Mg4Au2In (R-3m)
functional: r2SCAN-L
cell volume (hexagonal axes): 427.6 Å³
number of atoms in the cell: 21